DFT results

monoclinic SrLaAgSe3 (P21/m) was studied in r2SCAN+rVV10, where its conventional cell volume (Z = 2) equals 330.6 Å³ and its volume per atom equals 27.55 Å³.
B2 RuAl (Pm-3m) was studied in optB88-vdW, where its volume of the unit cell equals 27.04 Å³ and its number of atoms in the cell equals 2.
Within r2SCAN-L, tetragonal Mg4PtCu3 (P4/mmm) is found to have a unit cell volume of 122.8 Å³, a number of atoms in the cell of 8 and a volume per atom of 15.35 Å³.
Within r²SCAN, PdGe2O6 (P42/mnm) is found to have a unit-cell volume (Z = 2) of 175.3 Å³.
hexagonal Hf3Nb2Ga3 (P63/mcm) was studied in r²SCAN, where its unit cell volume (Z = 2) equals 293.3 Å³ and its volume per atom equals 18.33 Å³.
Eu4NiGa12 (Im-3m) was studied in PBE+U, where its unit cell volume (34 atoms) equals 695.6 Å³.
Within r2SCAN+rVV10, monoclinic KThSb2Se6 (P21/c) is found to have a volume of the conventional unit cell of 1098 Å³, a number of formula units Z of 4 and a volume per atom of 27.46 Å³.
Within HSE, tetragonal Li2Cu4TaVS8 (P-42m) is found to have a volume of the unit cell (16 atoms) of 366.1 Å³.
Within PET-OMat-S (machine-learned potential), orthorhombic ordered In0.5AlGa0.5PBi (Amm2) is found to have a conventional cell volume (16 atoms) of 448.8 Å³.
Within AM05, RuNiSi2 (P4/mmm) is found to have a volume of the conventional unit cell (4 atoms) of 46.42 Å³ and a volume per atom of 11.60 Å³.
Within vdW-DF-cx, tetragonal MgSnO2 (P4mm) is found to have a cell volume V (4 atoms) of 69.32 Å³.
Within HSE, orthorhombic Pb2MnO3 (Immm) (remark: not the ground state) is found to have a unit cell volume of 188.2 Å³ and a number of atoms in the cell of 12.
Within HSE, LiCrSi2O6 (C2/c) is found to have a unit-cell volume (40 atoms) of 408.4 Å³.
Within r2SCAN+rVV10, monoclinic ordered Sn0.5Ge0.25Si0.25O2 (C2/m) is found to have a conventional cell volume of 245.5 Å³, a number of atoms in the cell of 24 and a volume per atom of 10.23 Å³.
Within r2SCAN+rVV10, tetragonal P4N4Br8 (P42/n) is found to have a volume of the conventional unit cell of 770.9 Å³ and a number of atoms in the cell of 32.
Within r²SCAN, rhombohedral ordered In0.2Ga0.2Al0.6P (R3m) is found to have a unit cell volume (hexagonal axes) of 644.4 Å³, a number of atoms in the cell of 30 and a volume per atom of 21.48 Å³.